First-principles data

## Sr2ZnGe3 (space group P63/mmc)
r²SCAN results
ε″ (interband, 0.5 eV): 13
ε″ (interband, 0.75 eV): 6.8
ε″ (interband, 1 eV): 5.7
ε″ (interband, 1.25 eV): 6.9
ε″ (interband, 1.5 eV): 18
ε″ (interband, 2 eV): 20

## VIr2Zn (space group P4/mmm)
r²SCAN results
intensity reflection coefficient at 450 nm: 55 %
intensity reflection coefficient at 550 nm: 57 %
intensity reflection coefficient at 633 nm: 62 %
intensity reflection coefficient at 650 nm: 63 %